Computed values

Formula, Functional, Remark, Result
film of orthorhombic PbZrO3(100) on tetragonal PbTiO3(100), r²SCAN+rVV10 with HSE06 band edges, -, barrier height for holes going from PbZrO3 to PbTiO3 0.0859 eV; barrier height for electrons going from PbTiO3 to PbZrO3 0.762 eV
film of cubic HfO2(111) on cubic SiC2N4(111), r²SCAN+rVV10 with HSE06 band edges, -, barrier height for holes going from HfO2 to SiC2N4 -1.11 eV; barrier height for electrons going from SiC2N4 to HfO2 -1.24 eV
film of antifluorite Mg2Si(111) on cubic Ge(111), r²SCAN+rVV10 with HSE06 band edges, -, barrier height for holes going from Mg2Si to Ge -0.599 eV; barrier height for electrons going from Ge to Mg2Si -0.732 eV
film of zinc-blende ZnTe(110) on tetragonal CdSnP2(101), r²SCAN+rVV10 with HSE06 band edges, -, barrier height for holes going from ZnTe to CdSnP2 -0.04 eV; barrier height for electrons going from CdSnP2 to ZnTe 0.80 eV
film of hexagonal perovskite Ba5Ta4O15(0001) on cubic LaP(100), r²SCAN+rVV10 with HSE06 band edges, -, barrier height for holes going from Ba5Ta4O15 to LaP -3.63 eV; barrier height for electrons going from LaP to Ba5Ta4O15 0.65 eV
film of orthorhombic Ba2ZnAs2(010) on cubic ZnSe(110), r²SCAN+rVV10 with HSE06 band edges, -, barrier height for holes going from Ba2ZnAs2 to ZnSe 0.744 eV; barrier height for electrons going from ZnSe to Ba2ZnAs2 -0.482 eV
film of orthorhombic Si2CN4(100) on cubic RuSi(100), r²SCAN+rVV10 with HSE06 band edges, -, barrier height for holes going from Si2CN4 to RuSi -2.27 eV; barrier height for electrons going from RuSi to Si2CN4 2.80 eV
film of SiC(111)B (F-43m) on orthorhombic InGaN2(100) [wurtzite (11-20)], r²SCAN+rVV10 with HSE06 band edges, -, barrier height for holes going from SiC to InGaN2 0.55 eV; barrier height for electrons going from InGaN2 to SiC 1.18 eV
P42/nmc HfO2(001) on P63mc CdSe(10-10), r²SCAN+rVV10 with HSE06 band edges, -, barrier height for holes going from HfO2 to CdSe -2.51 eV; barrier height for electrons going from CdSe to HfO2 2.34 eV
P-3m1 Sm2O2S(01-11) on P63mc GaN(11-20), r²SCAN+rVV10 with HSE06 band edges, 4f levels left out, barrier height for holes going from Sm2O2S to GaN -0.371 eV; barrier height for electrons going from GaN to Sm2O2S 0.362 eV
film of cubic Ge(110) on orthorhombic ScAlO3(100), r²SCAN+rVV10 with HSE06 band edges, -, barrier height for holes going from Ge to ScAlO3 4.27 eV; barrier height for electrons going from ScAlO3 to Ge -1.59 eV
film of tetragonal Ga2Te5(100) on orthorhombic TaVO5(100), r²SCAN+rVV10 with HSE06 band edges, -, barrier height for holes going from Ga2Te5 to TaVO5 3.04 eV; barrier height for electrons going from TaVO5 to Ga2Te5 1.04 eV
film of monoclinic HgCdO2(100) on orthorhombic SrGd2O4(001), r²SCAN+rVV10 with HSE06 band edges, 4f levels left out, barrier height for holes going from HgCdO2 to SrGd2O4 -0.0495 eV; barrier height for electrons going from SrGd2O4 to HgCdO2 -3.29 eV
film of tetragonal InGaSb2(100) [zincblende (110)] on zinc-blende BeTe(110), r²SCAN+rVV10 with HSE06 band edges, -, barrier height for holes going from InGaSb2 to BeTe 0.738 eV; barrier height for electrons going from BeTe to InGaSb2 -1.53 eV
Fm-3m BaF2(111) on P-3m1 MgCl2(0001), r²SCAN+rVV10 with HSE06 band edges, -, barrier height for holes going from BaF2 to MgCl2 -0.210 eV; barrier height for electrons going from MgCl2 to BaF2 1.62 eV
"film of cubic InSb(110) on cubic SnTe(100), fit 2", r²SCAN+rVV10 with HSE06 band edges, -, barrier height for holes going from InSb to SnTe -0.261 eV; barrier height for electrons going from SnTe to InSb -0.426 eV
Fm-3m K2O(111) on I4/mmm Ca4P2O(101), r²SCAN+rVV10 with HSE06 band edges, -, barrier height for holes going from K2O to Ca4P2O -1.42 eV; barrier height for electrons going from Ca4P2O to K2O -0.245 eV
P63/mmc LaSeF(0001) on P-3m1 HfSe2(0001), r²SCAN+rVV10 with HSE06 band edges, -, barrier height for holes going from LaSeF to HfSe2 -0.883 eV; barrier height for electrons going from HfSe2 to LaSeF 0.566 eV
film of tetragonal LaCuOS(001) on trigonal SrZn2P2(10-11), r²SCAN+rVV10 with HSE06 band edges, -, barrier height for holes going from LaCuOS to SrZn2P2 -0.647 eV; barrier height for electrons going from SrZn2P2 to LaCuOS 0.764 eV
film of trigonal La2O3(0001) on β-YSF(0001), r²SCAN+rVV10 with HSE06 band edges, -, barrier height for holes going from La2O3 to YSF -0.37 eV; barrier height for electrons going from YSF to La2O3 1.37 eV
film of delafossite CuCrO2(1-102) on 2H-AgAlO2(10-10), r²SCAN+rVV10 with HSE06 band edges, -, barrier height for holes going from CuCrO2 to AgAlO2 1.22 eV; barrier height for electrons going from AgAlO2 to CuCrO2 1.61 eV
film of tetragonal TeO2(101) on hexagonal AlN(10-10), r²SCAN+rVV10 with HSE06 band edges, -, barrier height for holes going from TeO2 to AlN -0.899 eV; barrier height for electrons going from AlN to TeO2 -2.42 eV
film of orthorhombic AlGaN2(100) [wurtzite (11-20)] on orthorhombic perovskite NaMgF3(010), r²SCAN+rVV10 with HSE06 band edges, -, barrier height for holes going from AlGaN2 to NaMgF3 4.32 eV; barrier height for electrons going from NaMgF3 to AlGaN2 -0.901 eV
film of cubic KHgF3(100) on orthorhombic Si2CN4(100), r²SCAN+rVV10 with HSE06 band edges, -, barrier height for holes going from KHgF3 to Si2CN4 -0.0828 eV; barrier height for electrons going from Si2CN4 to KHgF3 -3.68 eV